Calculated properties

Crystal  Space group  Theory  Remark  Result
ScTi2O5  C2/c  r²SCAN  the magnetic order is undecided  net moment 1.00 μB/formula unit
KMnPdF5  Imma  PBE+U  -  total magnetic moment per formula unit 0.00 μB
HfZr2TiMo2O12  P1  HSE06  another spin order may be lower  magnetic moment 4.00 μB/formula unit
RuPd2Co3Si3  Amm2  PBEsol  another spin order may be lower  net magnetic moment 2.10 μB per formula unit
La7NdRh2Ag6  Fmm2  HISS  another spin order may be lower  net magnetisation per formula unit 1.08 μ_B
GdZr7O15F  P1  PBE0  the magnetic order is undecided  total spin moment 7.00 μB/formula unit
MgMn3Te4  P63/mmc  r²SCAN  -  magnetic moment per formula unit 0.00 μB
KTcO3  Pm-3m  r²SCAN  -  net magnetic moment 0.00 μB per formula unit
Ta7Nb2InS2  P4/mmm  r²SCAN  -  net magnetic moment 0.00 μB per formula unit
NbCoIr  P63/mmc  r²SCAN  -  net magnetisation per formula unit 0.00 μ_B
Fe5BSi2  I4/mcm  PBE  other calculations of this phase find no net moment  net magnetic moment 8.31 μB per formula unit
NbRuSb half-Heusler  -  optB86b-vdW  -  magnetic moment 0.00 μB/formula unit
MnF6  R-3  r²SCAN  another spin order may be lower  magnetic moment per formula unit 1.00 μB
CsSb(BO3)2  R-3c  r²SCAN  -  magnetic moment 0.00 μB/formula unit
CaFe2Si2N  I4/mmm  HSE06  another spin order may be lower  net magnetic moment 4.08 μB per formula unit
Heusler LiNi2Sn  -  r²SCAN  -  net magnetic moment 0.00 μB per formula unit
Cs4Fe3I5O24  P2  r²SCAN+U  the magnetic order is undecided  magnetic moment per formula unit 0.00 μB
KHf4Nb2N9  C2  revTPSS  -  total spin moment 0.00 μB/formula unit
Ca2LaZn  Cmcm  r²SCAN+rVV10  the magnetic order is undecided  total spin moment 0.5 μB/formula unit
BiNbO4  P63  r²SCAN  -  total magnetic moment per formula unit 0.00 μB
AgRh2F11  I4/mcm  r²SCAN  -  net moment per formula unit 4.00 μB
UNi2Si2  P4/nmm  PBEsol  not the ground state  magnetic moment per formula unit 1.58 μB
LaVBiO6  P-31c  r²SCAN  -  magnetic moment 0.00 μB/formula unit
Fe2Co2Al3Si  P4/mmm  MS-PBEl  another spin order may be lower  total spin moment per formula unit 1.25 μB
LiCu4FeO8  R3m  r²SCAN  the magnetic order is undecided  total magnetic moment per formula unit 3.00 μB
Cs2RbYCl6  Fm-3m  r²SCAN  -  total magnetic moment 0.00 μB per formula unit
HgZn3Se4  P-43m  r²SCAN  -  magnetic moment 0.00 μB/formula unit
ZnMnO2  R-3m  r²SCAN+U  -  net moment 0.00 μB/formula unit
Co4PdS5  I-4  r²SCAN  -  total spin moment 0.00 μB per formula unit
Na2LiMoF6  Fm-3m  HISS  another spin order may be lower  total magnetic moment per formula unit 3.0 μB
LaIr5Si2  Immm  r²SCAN  -  net magnetic moment 0.00 μB per formula unit
Pb2CuWO6  C2/m  TASK  another spin order may be lower  total spin moment 1.00 μB per formula unit